V3Mo3Sn2 [R32]
functional: r²SCAN
energy above hull (E_hull): 15 meV/atom
atomisation energy per atom: 4.79 eV per atom
electronic density of states at the Fermi level N(E_F): 0.45 per eV per atom
γ_bare: 8.56 mJ/(mol K²)
D_calc: 8.97 g cm⁻³
DFT+SOC formation energy: -0.106 eV per atom

Ni1 Pt5 Zn4 [P4/mmm]
functional: PBEsol+DMFT
Sommerfeld coefficient: 18.71 mJ/(mol K²)

Cr2 Te4 Zr1 [C2/m]
functional: r2SCAN+rVV10
energy above hull (E_hull): 35 meV/atom
atomisation energy per atom: 4.00 eV per atom
electronic density of states at the Fermi level N(E_F): 0.37 per eV per atom
γ_bare: 6.09 mJ/(mol K²)
D_calc: 6.37 g cm⁻³
DFT+SOC formation energy: -0.639 eV per atom

hcp Au
functional: r2SCAN, harmonic, at constant volume
r2SCAN harmonic phonon heat capacity at 298 K: 24.6 J/(mol K)
experimental value: Au (fcc, Fm-3m): heat capacity 25.4 J/(mol K)

Ni1 P4 Pt1 [P2₁/c], element: Pt
functional: r2SCAN, harmonic, at constant volume
r2SCAN harmonic phonon heat capacity at 298 K: 123.6 J/(mol K)

Ca1 Co5 [P6/mmm]
functional: PBEsol+DMFT
Sommerfeld coefficient: 143.52 mJ/(mol K²)

Al9 Ba3 Pd2 [Immm]
functional: r²SCAN
energy above hull (E_hull): 70 meV/atom
atomisation energy per atom: 3.75 eV per atom
electronic density of states at the Fermi level N(E_F): 0.39 per eV per atom
γ_bare: 13.0 mJ/(mol K²)
D_calc: 4.32 g cm⁻³

Ru5 Y6 Zn1 [Cmmm]
functional: r²SCAN
energy above hull (E_hull): 5 meV/atom
atomisation energy per atom: 5.15 eV per atom
electronic density of states at the Fermi level N(E_F): 0.49 per eV per atom
γ_bare: 14.0 mJ/(mol K²)
D_calc: 7.67 g cm⁻³

Sb-doped Cu₇In₃ (Sb on 5/12 In sites)
functional: r²SCAN
remark: it fails the test of stability
ΔV/V on formation from the elements: -10.30 %
formation enthalpy: 0.0371 eV/atom
signed distance to the convex hull of competing phases (negative if stable): 0.1056 eV/atom

C4 Cr1 V2 Zr1 [R3m]
functional: PBEsol+DMFT
Sommerfeld coefficient: 12.456 mJ/(mol K²)

Ni₃Sn₄ with 1 of 9 Ni atoms replaced by Pt and 6 of 12 Sn atoms by Al
functional: r²SCAN
remark: it fails the test of stability
ΔV/V on formation from the elements: -5.46 %
formation enthalpy: -0.367 eV/atom
signed distance to the convex hull of competing phases (negative if stable): 0.15 eV/atom

CaFeO3 [Pnma]
functional: r2SCAN, harmonic
ω_upper/ω_lower of the lowest phonon gap (r2SCAN, 1 if none): 1
phonon zero-point energy computed with the r2SCAN functional: 59.8 meV/atom
phonon entropy at 298 K calculated with r2SCAN: 95.5 J/(mol K)
volumetric heat capacity at 298 K in the harmonic approximation (r2SCAN): 3.17 MJ/(m³·K)

Au1 Ba6 In2 [P2₁/c]
functional: r²SCAN
energy above hull (E_hull): 50 meV/atom
atomisation energy per atom: 2.71 eV per atom
electronic density of states at the Fermi level N(E_F): 0.71 per eV per atom
γ_bare: 15.12 mJ/(mol K²)
D_calc: 4.71 g cm⁻³
DFT+SOC formation energy: -0.435 eV per atom

Br1 Cl1 Sn1 [Pnma]
functional: r2SCAN+rVV10
vibrational contribution to the entropy at 50 K: 27.9 J/(mol K)
vibrational contribution to the entropy at 100 K: 62.7 J/(mol K)
vibrational contribution to the entropy at 200 K: 108.6 J/(mol K)
vibrational contribution to the entropy at 298 K: 137.4 J/(mol K)
vibrational contribution to the entropy at 600 K: 189.0 J/(mol K)
vibrational contribution to the entropy at 1000 K: 226.8 J/(mol K)

As4 Ba4 Hf1 [P4₂/nmc]
functional: r2SCAN+rVV10
isochoric heat capacity C_V at T = 50 K: 119.7 J/(mol K)
isochoric heat capacity C_V at T = 100 K: 181.8 J/(mol K)
isochoric heat capacity C_V at T = 200 K: 211.5 J/(mol K)
isochoric heat capacity C_V at T = 298 K: 218.7 J/(mol K)
isochoric heat capacity C_V at T = 600 K: 223.2 J/(mol K)
isochoric heat capacity C_V at T = 1000 K: 224.1 J/(mol K)

D019 Mg₃Sn
functional: r²SCAN
energy above hull (E_hull): 83 meV/atom
atomisation energy per atom: 2.21 eV per atom
electronic density of states at the Fermi level N(E_F): 0.45 per eV per atom
γ_bare: 4.28 mJ/(mol K²)
D_calc: 3.59 g cm⁻³
DFT+SOC formation energy: -0.112 eV per atom